Simulation summary

Within HSE06, the point defect Vac_Mg in ZnMg2Te3 (No. 9) (4a (0, 0.08, 0)) is found to have a (−/2−) CTL above the VBM of 1.02 eV and a (−/2−) CTL below the CBM of 1.90 eV.
Within r2SCAN, tetragonal MoGe2 is found to have an interband ε2 at 3 eV of 44 and an interband ε2 at 5 eV of 14.
BaCuSi2O6 (I41/acd) was studied in r2SCAN, where its formation enthalpy equals -2.7 eV/atom.
Zn3ScS4 (Cmmm) (on the lattice of Mg3ScS4) was studied in HSE06, where its calculated band gap equals 0.0 eV.
The point defect Al_Ge in MgAg2GeO4 (No. 82) was studied in r²SCAN with HSE06 band edges, where its E_ZPL (hole capture, initial charge -1) equals 1.21 eV, its lattice relaxation energy for hole capture by the -1 charge state equals 0.28 eV, its photoluminescence peak energy for radiative recombination of a valence-band hole with the defect in charge state -1 equals 0.93 eV and its emission linewidth at 300 K for hole capture by the -1 charge state equals 0.28 eV.
Within r2SCAN, Np2Pa2S7 (No. 8) is found to have a nearest-neighbour Pa–S distance of 2.74 Å and a nearest-neighbour Np–S distance of 2.78 Å.
GeO2 (No. 87) was studied in r2SCAN, where its stiffness coefficient c16 equals -17.7 GPa.
Within r²SCAN+rVV10, Bi4InAu3Ba2 (No. 115) is found to have an average interband ε₂ between 800 and 2500 nm of 23.
Within r2SCAN, Ti2Rh3 (I4/mmm) is found to have a calculated band gap of 0.0 eV.
Cu7Ag (Pmmm) was studied in r2SCAN, where its superconducting Tc (mu* = 0.10) equals 0.00 K and its superconducting Tc (mu* = 0.16) equals 0.00 K.
Pt4Ni4W (No. 139) was studied in r2SCAN, where its tungsten electric field gradient (Vzz) equals -13.2 ×10²¹ V/m², its EFG asymmetry (W) equals 0.00 and its EFG asymmetry (Ni) equals 0.86.
Al3As2Sb (No. 164) was studied in r2SCAN, where its D_calc equals 4.894 g cm⁻³, its average nearest-neighbor distance equals 2.653 Å, its length of lattice vector a equals 3.766 Å, its c equals 9.736 Å and its average Al-site bond length (6 nearest neighbors) equals 2.719 Å.
Within r²SCAN+rVV10, SrNa2Cl4 (No. 63) is found to have a calculated minimum direct energy gap of 5.78 eV.
Co2Bi2O5 (No. 7) was studied in r²SCAN+U+rVV10, where its calculated minimum direct energy gap equals 1.40 eV.
Within r2SCAN, MgCaSiO4 olivine is found to have a degree of cancellation of the positive thermal expansivity contribution by negative-γ phonon modes at T = 300 K (r2SCAN meta-GGA) of 0.00 %, an αV/3 at 300 K (r2SCAN, full QHA) of 9.5 10⁻⁶/K and an absolute difference between the r2SCAN mean linear thermal expansion coefficient from 300 to 1000 K and 5 × 10⁻⁶/K of 5.87 10⁻⁶/K. Measurements on it find a linear thermal expansion coefficient of 10.8 10⁻⁶/K (monticellite).
Within r2SCAN, GaMo4S8 (F-43m) is found to have a Js of 0.050 T.